According to r2SCAN meta-GGA, a (1 0 0) slab of Sc6Ga2N [Fm-3m] (remark: on the Sc4N side of (100), next to Sc) has an E_ads(dissociated H2, adjacent fragments, r2SCAN) of -2.24 eV.